Simulation summary

When a neutral sulfur-site vacancy in triclinic BGGS (BaGa2GeS6) (P1) is calculated with r2SCAN with the RPA's correction, the S vacancy formation energy with RPA correction is 1.96 eV.